Computed values

According to DFT-r2SCAN, Ag3Sn in Fm-3m, No. 225 has a volume of the conventional unit cell of 303.8 Å³, a number of atoms in the cell of 16 and a volume per atom of 18.99 Å³.
According to DFT-PBEsol, GaAlNAs in P3m1, No. 156 has a volume of the conventional unit cell of 65.87 Å³, a number of formula units Z of 1 and a volume per atom of 16.47 Å³.
At the HSEsol level, Ag24BiO4(PO4)7 in I23, No. 197 shows a volume of the conventional unit cell of 1734 Å³ and a number of atoms in the cell of 128.
According to r2SCAN+rVV10, Sr11P10 in I4/mmm, No. 139 has a volume of the conventional unit cell of 2214 Å³ and a number of formula units Z of 4.
According to GFN1-xTB (tight binding), NbMoSe4 in Cm, No. 8 (remark: doubtful: it relaxed to a cell whose proportions differ from the given one's by over 8%) has a volume of the conventional unit cell of 223.1 Å³ and a number of formula units Z of 2.
According to PET-OMAD-S+D3(BJ) (machine-learned potential), Ga5NP4 in R3m has a volume of the conventional unit cell (hexagonal axes, Z = 3) of 533.5 Å³.
At the r2SCAN+rVV10 level, CoCuAl6Te2 in P4mm, No. 99 shows a volume of the conventional unit cell (Z = 1) of 199.4 Å³.
At the DFT-PBEsol level, SrAu2SnSe4 in I222, No. 23 shows a volume of the conventional unit cell (16 atoms) of 432.7 Å³.
At the DFT-r2SCAN level, CdZn2S3 in P3m1, No. 156 shows a volume of the conventional unit cell (Z = 2) of 257.3 Å³ and a volume per atom of 21.45 Å³.
At the PBE+D3(BJ) level, 4Hb-TaSe2 in P63/mmc shows a volume of the conventional unit cell of 250.7 Å³ and a number of atoms in the cell of 12.
According to r2SCAN+rVV10, Cs3Rb3Sc2Cl12 in Ia-3d, No. 230 has a volume of the conventional unit cell of 5904 Å³ and a number of formula units Z of 8.
According to DFT-PBEsol, LaBC in I4mm, No. 107 has a volume of the conventional unit cell of 107.8 Å³ and a number of atoms in the cell of 6.
At the r2SCAN+rVV10 level, MnNi2Bi in P4/mmm, No. 123 shows a volume of the conventional unit cell (Z = 1) of 58.88 Å³ and a volume per atom of 14.72 Å³.
At the B3LYP level, Bi4Al3GaO12 in P-1 shows a volume of the conventional unit cell (20 atoms) of 226.4 Å³.
At the Stillinger-Weber (force field) level, cinnabar cadmium telluride shows a volume of the conventional unit cell of 195.0 Å³, a number of formula units Z of 3 and a volume per atom of 32.50 Å³.
At the BEEF-vdW level, Sn4As3 in R-3m shows a volume of the conventional unit cell (hexagonal axes) of 572.9 Å³, a number of formula units Z of 3 and a volume per atom of 27.28 Å³.
According to GFN1-xTB (tight binding), cubic indium phosphide in F-43m, No. 216 has a volume of the conventional unit cell (Z = 4) of 213.3 Å³.
At the TM level, Ti3GaAl2 in Cmmm, No. 65 shows a volume of the conventional unit cell (12 atoms) of 188.0 Å³.
According to DFT-PBEsol, YScN2 in P-4m2, No. 115 has a volume of the conventional unit cell of 63.78 Å³ and a number of atoms in the cell of 4.
At the DFT-r2SCAN level, Ba2Ca2P2O in I4/mmm, No. 139 shows a volume of the conventional unit cell of 360.7 Å³ and a number of atoms in the cell of 14.
According to DFT-r2SCAN, Mg3Ag2Ga9 in C2/m, No. 12 has a volume of the conventional unit cell of 505.0 Å³ and a number of formula units Z of 2.
At the GFN1-xTB (tight binding) level, Pb4TeSe3 in Pm-3m shows a volume of the conventional unit cell of 217.5 Å³, a number of formula units Z of 1 and a volume per atom of 27.19 Å³.
At the DFT-r2SCAN level, HfPd12Pb3 in P4/mmm, No. 123 shows a volume of the conventional unit cell (Z = 1) of 265.6 Å³.
According to DFT-r2SCAN, perovskite neodymium scandate has a volume of the conventional unit cell of 259.2 Å³ and a number of atoms in the cell of 20.